crystal & symmetry & case & functional & remark & result \\
\hline
M-type GdTaO$_4$ & C2/c, no. 15 & neutral Gd vacancy (VGd), Gd-rich & DFT-r2SCAN & - & unrelaxed E$_{form}$ 16.71 eV; net magnetic moment change Δμ 6 μB \\
Sc$_3$MnGa$_3$Ge$_2$ & P$\bar{6}$2m, no. 189 & neutral Ga vacancy (VGa), Ga-rich & DFT-r2SCAN & ends as Mn on Ga's site beside a vacancy of Mn & unrelaxed E$_{form}$ 1.62 eV; net magnetic moment change Δμ 0.7 μB \\
Bi2GeTe4 & R-3m & neutral Ge vacancy, Ge-rich & r²SCAN+rVV10 & - & unrelaxed E$_{form}$ 0.79 eV; net magnetic moment change Δμ 0.0 μB \\
gamma-Nb$_4$N$_3$ & I4/mmm, no. 139 & neutral N vacancy (VN), site 4d at 0 0.5 0.25, N-rich & DFT-r2SCAN & - & unrelaxed E$_{form}$ 2.61 eV; net magnetic moment change Δμ 0.0 μB \\
Bi$_3$Te$_2$S & P$\bar{3}$m1, no. 164 & neutral S vacancy (VS), S-rich & r²SCAN+rVV10 & - & unrelaxed E$_{form}$ 1.81 eV; net magnetic moment change Δμ 0.0 μB \\
Cu$_2$ZnIn$_2$S$_5$ & Cm, no. 8 & neutral Cu vacancy (VCu), site 2a at 0.2 0 0.2, Cu-rich & DFT-r2SCAN & - & unrelaxed E$_{form}$ 0.47 eV \\
Ca$_2$NbN$_3$ & C2/c, no. 15 & neutral Nb vacancy (VNb), Nb-rich & DFT-r2SCAN & - & unrelaxed E$_{form}$ 14.34 eV; net magnetic moment change Δμ 1 μB \\
Ag2HfF6 & P-62m & neutral F vacancy, site 3g at 0.66 0 0.5, F-rich & DFT-r2SCAN & - & unrelaxed E$_{form}$ 5.68 eV; net magnetic moment change Δμ 0.9 μB \\
B1 ScN & - & neutral Sc vacancy (VSc), Sc-rich & DFT-r2SCAN & - & unrelaxed E$_{form}$ 11.02 eV; net magnetic moment change Δμ 1 μB \\
Ca$_3$In$_2$Si$_3$O$_{12}$ & Ia$\bar{3}$d, no. 230 & neutral Ca vacancy (VCa), Ca-rich & DFT-r2SCAN & - & unrelaxed E$_{form}$ 11.31 eV; net magnetic moment change Δμ 2 μB \\
Sr$_2$NF & Fd$\bar{3}$m, no. 227 & neutral N vacancy (VN), N-rich & DFT-r2SCAN & - & unrelaxed E$_{form}$ 3.57 eV \\
ordered CdTe$_{0.25}$Se$_{0.75}$ & P$\bar{4}$3m, no. 215 & neutral Se vacancy (VSe), Se-rich & r²SCAN+rVV10 & - & unrelaxed E$_{form}$ 3.72 eV; net magnetic moment change Δμ 0.0 μB \\
Cu$_2$GeS$_3$ & Imm2, no. 44 & neutral Cu vacancy (VCu), Cu-rich & DFT-r2SCAN & - & unrelaxed E$_{form}$ 0.66 eV; net magnetic moment change Δμ 0.0 μB \\
Ba$_3$YIr$_2$O$_9$ & P6$_3$/mmc, no. 194 & neutral Ba vacancy (VBa), site 2b at 0 0 0.25, Ba-rich & DFT-r2SCAN & - & unrelaxed E$_{form}$ 7.61 eV; net magnetic moment change Δμ 3.5 μB \\
Ba$_2$Ta$_{15}$O$_{32}$ & R$\bar{3}$, no. 148 & neutral Ta vacancy (VTa), site 18f at 0.02 0.21 0.53, Ta-rich & DFT-r2SCAN & - & unrelaxed E$_{form}$ 5.05 eV; net magnetic moment change Δμ 0.0 μB \\
Eu3NbO6 & P21/c & neutral Eu vacancy, site 2a at 0 0 0, Eu-rich & DFT-r2SCAN & - & unrelaxed E$_{form}$ 6.06 eV; net magnetic moment change Δμ -9 μB \\